r2SCAN+SOC run on InCrTaO6 (space group P42nm, no. 102) finished: spin-only magnetisation = 0.23 T
PBEsol run on CuAgSn2N2O2 (space group Pm) finished: calculated energy gap = 0.00 eV
r2SCAN run on Zr5Si4 (space group P41212, no. 92), As at infinite dilution (remark: it replaces Si; with a chemical potential of -1.24 eV for the replaced atom) finished: heat of solution with respect to the pure elemental solute = -1.91 eV
r2SCAN+rVV10 run on CaLa3P4 (space group Pm-3m) finished: elastic modulus c11 = 145 GPa, elastic modulus c12 = 33.8 GPa, elastic modulus c44 = 23.3 GPa